Simulation summary

Formula & Space group & Functional & Remark & Result \\
\hline
Sr2Zn & I4/mcm & DFT (r2SCAN) & - & cell volume 463.1 Å³; number of atoms in the cell 12; volume per atom 38.59 Å³ \\
Sr3PbO5 & P-43m & MACE-MPA-0 (machine-learned potential) & - & cell volume (9 atoms) 172.5 Å³; volume per atom 19.17 Å³ \\
SnGe3Se2Te2 & C2/m & DFT (PBEsol) & - & cell volume 395.7 Å³; number of atoms in the cell 16 \\
Al12W5N13 & I-4m2 & DFT (r2SCAN) & - & cell volume (60 atoms) 678.6 Å³ \\
YBiO3 & Pnma & DFT (r2SCAN) & - & cell volume 301.2 Å³; number of atoms in the cell 20 \\
MnNi2Ga & P4/mmm & DFT (r2SCAN) & doubtful: it relaxed to a cell whose proportions differ from the given one's by over 8% & cell volume (4 atoms) 48.27 Å³; volume per atom 12.07 Å³ \\
Co3Pd & P-6m2 & DFT (PBEsol) & - & cell volume 46.54 Å³; number of formula units Z 1 \\
BaPb & P-1 & SevenNet-0 (machine-learned potential) & - & cell volume (Z = 4) 329.0 Å³; volume per atom 41.13 Å³ \\
InBSb2 & P-4m2 & DFT (PBE) & - & cell volume (4 atoms) 105.9 Å³ \\
ordered Ge0.5Sn0.5Zr3C3 & R3m & DFT (PBEsol) & - & cell volume (hexagonal axes) 723.8 Å³; number of atoms in the cell 42; volume per atom 17.23 Å³ \\
Si3N & P6322 & DFT (r2SCAN) & - & cell volume (8 atoms) 97.74 Å³; volume per atom 12.22 Å³ \\
Ag2CdSiSe4 & I-42m & hybrid DFT (HSE06) & - & cell volume (Z = 2) 415.0 Å³ \\
AuCN & P6mm & HSE06+D3 & - & cell volume 55.42 Å³; number of formula units Z 1 \\
LiMgAlO3 & Imm2 & PET-OMat-S (machine-learned potential) & - & cell volume (Z = 2) 103.0 Å³ \\
ZrSi3O8 & Fmm2 & DFT (LDA) & - & cell volume 966.4 Å³; number of formula units Z 4; volume per atom 20.13 Å³ \\
Ce3AlCrS7 & P63 & DFT (r2SCAN) & - & cell volume 540.5 Å³; number of atoms in the cell 24 \\
Ca3Cd2 & Immm & AM05 & - & cell volume (Z = 2) 309.4 Å³ \\
Cu2MnSnS4 & Aem2 & DFT (r2SCAN) & - & cell volume (32 atoms) 654.7 Å³ \\
KLaBaF6 & P3 & PET-MAD-S 1.6 (machine-learned potential) & doubtful & cell volume (Z = 1) 146.4 Å³ \\
rock-salt LaSb & Fm-3m & DFT (PBE) & - & cell volume 280.9 Å³; number of atoms in the cell 8 \\
BiAs & R3m & r2SCAN+rVV10 & - & cell volume (hexagonal axes) 167.2 Å³; number of atoms in the cell 6; volume per atom 27.86 Å³ \\
Mg3Cd3S4Te2 & P3m1 & DFT (PBEsol) & - & cell volume 321.8 Å³; number of atoms in the cell 12 \\
Mn2FeC6As6 & P-31m & HISS & - & cell volume 324.5 Å³; number of atoms in the cell 15 \\
MgMn2Rh3 & P4/mmm & DFT (PBEsol) & - & cell volume 82.13 Å³; number of atoms in the cell 6; volume per atom 13.69 Å³ \\
HgH2 & P42/mnm & PET-MAD-S 1.6 (machine-learned potential) & - & cell volume (Z = 2) 93.70 Å³ \\
ScIrSi & P-62m & DFT (r2SCAN) & - & cell volume 140.8 Å³; number of formula units Z 3 \\
CaCo2SiP & Fmm2 & optB88-vdW & - & cell volume 292.2 Å³; number of atoms in the cell 20; volume per atom 14.61 Å³ \\
Sc7SnN7 & P4/mmm & DFT (PBEsol) & - & cell volume (Z = 1) 183.3 Å³ \\
CsRbSn2Bi2 & P-6m2 & r2SCAN+rVV10 & - & cell volume 246.9 Å³; number of formula units Z 1 \\
Pa3NbSb5 & P63/mcm & r2SCAN+rVV10 & - & cell volume 445.7 Å³; number of formula units Z 2 \\
ordered GaP0.5Sb0.5 & R3m & DFT (LDA) & - & cell volume (hexagonal axes) 283.8 Å³; number of atoms in the cell 12 \\
InGaZnO4 & R3m & AM05 & - & cell volume (hexagonal axes, Z = 3) 245.9 Å³ \\